{"formula": "Pd2PtRu3Si3", "sg": "Pm, monoclinic", "case": "neutral V_Pt center, 36-atom supercell", "xc": "HSE", "DOS near EF (about ±0.4 eV) [states/eV per atom]": 0.463}
{"formula": "SnY4La2SiC2", "sg": "I4/mmm, tetragonal", "xc": "r²SCAN", "DOS near EF (about ±0.4 eV) [states/eV per atom]": 0.455, "maximum phonon frequency at Γ (simulation cell) [cm^-1]": 467.5}
{"formula": "pyrite-type RuO2", "case": "Se_Ru center, on 1 of 8 sublattice sites", "xc": "r²SCAN", "DOS near EF (about ±0.4 eV) [states/eV per atom]": 0.522}
{"formula": "Cu8AgSe6", "sg": "R-3, rhombohedral", "case": "S_Se center, on 1 of 12 sublattice sites", "xc": "r²SCAN", "DOS near EF (about ±0.4 eV) [states/eV per atom]": 0.541}
{"formula": "W3TaS3Se5", "sg": "Cm, monoclinic", "case": "neutral Ta_i center, 24-atom supercell", "xc": "rVV10", "remark": "doubtful: the cells may differ in a second way, such as a distortion that only some of them made, so their differences needn't come from the stated change", "DOS near EF (about ±0.4 eV) [states/eV per atom]": 0.306}
{"formula": "Pd8InAl2", "sg": "P-1", "case": "neutral Pd vacancy (next to 3 Al, 1 In and 9 Pd), 33-atom cell", "xc": "HISS", "DOS near EF (about ±0.4 eV) [states/eV per atom]": 0.258}
{"formula": "Ni9Si2Sb", "sg": "P4/mmm, tetragonal", "xc": "mBEEF", "DOS near EF (about ±0.4 eV) [states/eV per atom]": 0.607}
{"formula": "TcTlCsFCl5", "sg": "P42mc, tetragonal", "xc": "HSE", "remark": "doubtful: the cells may be in different spin or electronic states, so their differences needn't come from the stated change", "DOS near EF (about ±0.4 eV) [states/eV per atom]": 0.339}